Formula	Symmetry	Case	Functional	Electronic specific-heat coefficient γ [mJ/(mol K²)]
lanthanum titanium germanide (LaTiGe)	P4/nmm	(100) facet, 4.1 Å thick film	PBEsol+DMFT	31.08